Computed values

Task: estimate the r²SCAN result for PdPtB in Pmn2₁.
Answer: volume of the conventional unit cell 77.58 Å³, number of formula units Z 2 and volume per atom 12.93 Å³

Task: estimate the r²SCAN+rVV10 result for La2Mg2Te5 in P-4m2.
Answer: unit cell volume 312.2 Å³, number of atoms in the cell 9 and volume per atom 34.69 Å³

Task: estimate the rev-vdW-DF2 result for SCl8 in Cm.
Answer: unit-cell volume 522.9 Å³ and number of formula units Z 2

Q: What does MACE-MPA-0 (machine-learned potential) give for CsGaH₄ in F4̄3m?
A: The unit cell volume is 476.9 Å³ and the number of atoms in the cell is 24.